First-principles data

r2SCAN+rVV10 predicts that tetragonal CrO2 (100)/orthorhombic HfSi2 (001) has a work of separation of 2.86 J/m², a shortest distance across of 1.64 Å and a contact potential of 2.10 eV.

r2SCAN+rVV10 predicts that tetragonal ZrS (001)/monoclinic Pd7Se2 (10-1) has a work of separation of 1.60 J/m², a shortest distance across of 2.25 Å and a contact potential of -1.56 eV.

r2SCAN+rVV10 gives hexagonal Nb3Se4 (10-10)/cubic Ca (111) a work of separation of 1.60 J/m², a shortest distance across of 2.76 Å and a contact potential of 1.83 eV.

r2SCAN+rVV10 predicts that hexagonal Pm (0001)/tetragonal WSi2 (001) has a work of separation of 3.76 J/m², a shortest distance across of 2.85 Å and a contact potential of -1.28 eV.

r2SCAN+rVV10 predicts that hexagonal GaN (0001)B/rhombohedral MoS2 (0001), coincidence cell 2 has a work of separation of 0.661 J/m², a shortest distance across of 2.33 Å and an interface dipole of 0.219 eV.

r2SCAN+rVV10 predicts that a film of Mg (0001) on ZrSi (210) has a work of separation of 1.92 J/m², a work of adhesion (at most twice the metal's surface energy) of 1.33 J/m², a contact angle of 0 degrees and a spacing of 2.10 Å.

r2SCAN+rVV10 predicts that Fm-3m Al(111) on F-43m CuI(111)A, fit 3 (remark: this method failed a lab check: work of separation) has a work of separation of 0.924 J/m².

r2SCAN+rVV10 gives P-3m1 Sc2C(01-11) on P63/mmc MnTe(10-10) (remark: this method failed a lab check: work of separation) a work of separation of 1.34 J/m².

r2SCAN+rVV10 gives tetragonal Ga2AsP (112) [zincblende (110)]/cubic Dy2O3 (110) a work of separation of 1.46 J/m², a shortest distance across of 1.92 Å and an interface dipole of 2.84 eV.

r2SCAN+rVV10 predicts that a film of Pt (111) on BaO (110) (remark: this method failed a lab check: a work of adhesion's change between two substrates) has a work of separation of 1.45 J/m², a work of adhesion (at most twice the metal's surface energy) of 1.45 J/m² and a contact angle of 108 degrees.

r2SCAN+rVV10 gives monoclinic BaBiO3 (20-1)/trigonal HfS2 (0001) a work of separation of 0.326 J/m², a shortest distance across of 3.20 Å and an interface dipole of -1.54 eV.

r2SCAN+rVV10 gives a film of CuZn (110) on Na2O (111) (remark: this method failed a lab check: a work of adhesion's change between two substrates) a work of separation of 0.510 J/m², a work of adhesion (at most twice the metal's surface energy) of 0.511 J/m² and a contact angle of 133 degrees.

r2SCAN+rVV10 predicts that Pm-3m LaZn(110) on Fm-3m NiSi2(110) has a work of separation of 3.00 J/m², a shortest distance across of 2.55 Å and a contact potential of -1.50 eV.

r2SCAN+rVV10 gives cubic PbSe (111)/trigonal Er2O2Se (0001) a work of separation of 0.29 J/m², a shortest distance across of 2.85 Å and an interface dipole of 0.01 eV.

r2SCAN+rVV10 predicts that bilayer NbS3 (remark: this method failed a lab check: work of separation) has a work of separation of 0.329 J/m².

r2SCAN+rVV10 gives a film of Pb (111) on Ni2B (101) a work of separation of 2.29 J/m², a work of adhesion (at most twice the metal's surface energy) of 0.93 J/m², a contact angle of 0 degrees and a spacing of 1.82 Å.

r2SCAN+rVV10 gives fcc Cu (100)/marcasite-type CuSe2 (010) a work of separation of 1.62 J/m², a shortest distance across of 2.37 Å and a contact potential of -0.64 eV.

r2SCAN+rVV10 gives δ-Ni2Si (101)/tetragonal Ti5Se4 (110) a work of separation of 1.82 J/m², a shortest distance across of 2.34 Å and a contact potential of 1.35 eV.

r2SCAN+rVV10 gives a film of AgMg (110) on CaMoO4 (112) (remark: this method failed its lab check) a work of separation of 0.86 J/m², a work of adhesion (at most twice the metal's surface energy) of 0.86 J/m² and a contact angle of 102 degrees.

r2SCAN+rVV10 gives Fd-3m NdPt2(100) on Pnma SrSnO3(101), fit 3 (remark: this method failed a lab check: work of separation) a work of separation of 3.64 J/m².

r2SCAN+rVV10 gives rhombohedral InGaZnO4 (11-20)/trirutile MgSb2O6 (101) a work of separation of 1.34 J/m², a shortest distance across of 1.79 Å and an interface dipole of -0.626 eV.

r2SCAN+rVV10 predicts that fcc Au (100)/orthorhombic Zn2SnO4 (010) [spinel (110)] (remark: this method failed a lab check: work of separation) has a work of separation of 1.45 J/m².

r2SCAN+rVV10 gives hexagonal Y5Ge3 (10-10)/monoclinic BaBiO3 (010) (remark: this method failed a lab check: work of separation) a work of separation of 4.41 J/m².

r2SCAN+rVV10 predicts that cubic CaS (100)/L-Mg2NF (001) has a work of separation of 1.21 J/m², a shortest distance across of 2.48 Å and an interface dipole of 0.166 eV.

r2SCAN+rVV10 gives a film of Cu (111) on Mo2C (111) a work of separation of 3.08 J/m², a work of adhesion (at most twice the metal's surface energy) of 3.08 J/m², a contact angle of 49 degrees and a spacing of 1.32 Å. Experiment gives Cu on Mo2C a work of adhesion of 2.5 J/m² (1373 K, liquid metal, nonreactive, contact angle).

r2SCAN+rVV10 gives orthorhombic Bi2GeO5 (100)/monoclinic Lu2WO6 (100) a work of separation of 1.44 J/m², a shortest distance across of 2.11 Å and an interface dipole of 0.386 eV.

r2SCAN+rVV10 predicts that a film of Ag (111) on YAlO3 (100) (remark: this method failed a lab check: a work of adhesion's change between two substrates) has a work of separation of 0.87 J/m², a work of adhesion (at most twice the metal's surface energy) of 0.87 J/m² and a contact angle of 107 degrees.

r2SCAN+rVV10 predicts that Im-3m Li(100) on Fm-3m ThN(100) has a work of separation of 1.34 J/m², a shortest distance across of 2.00 Å and a contact potential of 0.511 eV.

r2SCAN+rVV10 predicts that Au(001) on W-ended W2B(001) (CuAl2 structure) has a work of separation of 3.95 J/m², a work of adhesion (at most twice the metal's surface energy) of 2.79 J/m², a contact angle of 0 degrees and a spacing of 2.10 Å.

r2SCAN+rVV10 gives P63mc PbI2(0001) [4H polytype] on P4/mmm K2PdCl4(111) a work of separation of 0.139 J/m², a shortest distance across of 3.42 Å and an interface dipole of -0.136 eV.

r2SCAN+rVV10 gives hexagonal SrTa4O11 (11-20)/rhombohedral KPrO2 (0001) a work of separation of 1.07 J/m², a shortest distance across of 1.83 Å and an interface dipole of 3.03 eV.

r2SCAN+rVV10 predicts that R-3 ZnSnF6(01-12) on Pbam Ca2SnO4(010) has a work of separation of 1.31 J/m², a shortest distance across of 1.88 Å and an interface dipole of 3.67 eV.